Within PBE, As1 Ga2 N1 [No. 156] is found to have a unit cell volume (4 atoms) of 69.46 Å³.
FeZn3 [P63/mmc] was studied in r2SCAN, where its unit cell volume equals 105.5 Å³ and its number of atoms in the cell equals 8.
Within r2SCAN, O18 Ru5 Sr6 [No. 148] is found to have a unit cell volume (hexagonal axes, 87 atoms) of 1087 Å³.
Within HSE06, C2 Hf1 W2 [No. 12] is found to have a unit cell volume of 122.3 Å³ and a number of atoms in the cell of 10.
Within r2SCAN, Ca3 Ga3 O14 Sb1 Si2 [No. 150] is found to have a unit cell volume (23 atoms) of 284.1 Å³.
NiCN2 [R-3m] was studied in r2SCAN, where its unit cell volume (hexagonal axes, 12 atoms) equals 117.9 Å³.
Ge3C [P3m1] was studied in GFN1-xTB (tight binding), where its unit cell volume (4 atoms) equals 74.22 Å³.
ordered Si$_{0.625}$Ge$_{0.375}$ [No. 8] was studied in Tersoff (force field), where its unit cell volume equals 335.3 Å³ and its number of atoms in the cell equals 16.
Ba2 Co1 Cu2 Ir3 [No. 6] was studied in SevenNet-l3i5 (machine-learned potential), where its unit cell volume equals 174.0 Å³ and its number of formula units Z equals 1.
Au2HgGeS2Te2 [Fmm2] was studied in r2SCAN-L, where its unit cell volume equals 886.6 Å³ and its number of formula units Z equals 4.
Within r2SCAN, As1 Ca1 Cu2 P1 [No. 156] is found to have a unit cell volume (5 atoms) of 91.16 Å³.
Cu4 Y1 Zn2 [No. 139] was studied in PBEsol, where its unit cell volume (14 atoms) equals 198.3 Å³.
Within vdW-DF, B20 CoSi is found to have a unit cell volume (Z = 4) of 90.86 Å³ and a volume per atom of 11.36 Å³.
Au4CuIn [Cmmm] was studied in PET-OMat-S (machine-learned potential), where its unit cell volume equals 213.4 Å³ and its number of atoms in the cell equals 12.
Within PET-OMAD-S (machine-learned potential), tetragonal GeO$_{2}$ is found to have a unit cell volume (6 atoms) of 56.51 Å³ and a volume per atom of 9.418 Å³.
Within BEEF-vdW, Fe1 Nb3 [No. 12] (remark: doubtful) is found to have a unit cell volume of 130.4 Å³ and a number of formula units Z of 2.
As2 In7 N2 P3 [No. 8] was studied in MACE-MPA-0+D3(BJ) (machine-learned potential), where its unit cell volume (28 atoms) equals 645.9 Å³.
Within HSE06, Ba3SrPo4 [Pm-3m] is found to have a unit cell volume of 358.5 Å³, a number of formula units Z of 1 and a volume per atom of 44.81 Å³.
Within MACE-MPA-0 (machine-learned potential), MgZn5O6 [P31m] is found to have a unit cell volume of 148.3 Å³ and a number of formula units Z of 1.
Cl1 Mg2 Mo1 N2 [No. 187] was studied in LDA, where its unit cell volume equals 77.54 Å³ and its number of formula units Z equals 1.
Co2 Ga3 La3 [No. 63] was studied in r2SCAN, where its unit cell volume (Z = 4) equals 697.3 Å³.
Ga2Se3 [I41md] was studied in HISS, where its unit cell volume (Z = 4) equals 559.3 Å³.
Within PBE, Ba1 Cu2 S4 Ti1 [No. 28] is found to have a unit cell volume (16 atoms) of 389.3 Å³ and a volume per atom of 24.33 Å³.
Within PBEsol, Fe8 Mn1 Pd1 Pt2 [No. 38] (remark: not the ground state) is found to have a unit cell volume of 300.2 Å³, a number of formula units Z of 2 and a volume per atom of 12.51 Å³.
wurtzite MgO was studied in r2SCAN+SOC, where its unit cell volume equals 46.95 Å³, its number of formula units Z equals 2 and its volume per atom equals 11.74 Å³.
P2 S1 Te2 [No. 12] was studied in r2SCAN+D3(BJ), where its unit cell volume equals 231.7 Å³ and its number of formula units Z equals 2.
Within PBE, Hf3 N8 Zr3 [No. 44] is found to have a unit cell volume of 379.9 Å³, a number of formula units Z of 2 and a volume per atom of 13.57 Å³.
Within r2SCAN, Li2 Rh3 Sr1 [No. 191] is found to have a unit cell volume of 102.1 Å³ and a number of formula units Z of 1.
Within r2SCAN, La1 N3 Nb1 Zr1 [No. 11] is found to have a unit cell volume of 160.9 Å³ and a number of formula units Z of 2.
CsRbNiI5 [Imm2] was studied in PBEsol, where its unit cell volume equals 662.1 Å³ and its number of atoms in the cell equals 16.
Ba1 Mn2 O14 Si4 Sr2 [No. 5] was studied in PBEsol, where its unit cell volume (46 atoms) equals 583.0 Å³ and its volume per atom equals 12.67 Å³.
Al2 Ga2 In1 P5 [No. 44] was studied in PBEsol (remark: doubtful: it relaxed to a cell whose proportions differ from the given one's by over 8%), where its unit cell volume equals 424.8 Å³ and its number of atoms in the cell equals 20.